Calculations on RuPd [P-3m1, no. 164] with SevenNet-l3i5 (machine-learned potential) yield a C44 of 46.80 GPa, a Poisson's ratio νH in the Hill approximation of 0.376, a polycrystalline P-wave velocity of 5.059 km s⁻¹, a transverse wave speed cT in a polycrystalline solid of 2.259 km s⁻¹ and a Debye temperature from elastic wave velocities of 309.0 K.
Calculations on FeV2P3O12 [P-1, no. 2] with r2SCAN+U yield a formation energy per atom of -2.4 eV per atom.
Calculations on YH2Br [P-3m1, no. 164] (at a temperature of 600 K) with r2SCAN+rVV10 yield a phonon frequency below which 50% of the heat is carried for a grain size of 100 nm of 85 cm^-1 and a phonon frequency below which 90% of the heat is carried for a grain size of 100 nm of 201 cm^-1.
Calculations on ordered CdS0.6Te0.4 [Imm2, no. 44] (+0.75% isotropic strain within the (010) plane) with r2SCAN yield a cell volume per atom of 29 A^3/atom.
Calculations on Lu3O2F5 [Pnma, no. 62] with r2SCAN shifted to the HSE06 gap yield a static refractive index n(0) of 1.72, a high-frequency dielectric constant of 2.97, a refractive index n (λ = 589 nm) of 1.74, a long-wavelength Δn of 0.026, a Δn at 589 nm of 0.027 and a reciprocal dispersive power of 75.
With r2SCAN, we obtain for Sn substituting for Mg in SrMgCu2Si2 [P-3m1] (1 in 4) a density of states within about 0.4 eV of the Fermi energy of 0.395 states/eV per atom.
With r2SCAN+rVV10 with HSE06 band edges, we obtain for Fm-3m NaCl (110) grown on R-3 CaPtF6 (01-12) a barrier height for holes going from NaCl to CaPtF6 of 0.487 eV and a barrier height for electrons going from CaPtF6 to NaCl of 2.53 eV.
With r2SCAN shifted to the HSE06 gap, we obtain for Pm2CN2S2 [C2/m, no. 12] a static refractive index n(0) of 2.29, a high-frequency dielectric constant of 5.25, a refractive index n (λ = 589 nm) of 2.39, a long-wavelength Δn of 0.354, a Δn at 589 nm of 0.398 and a reciprocal dispersive power of 19.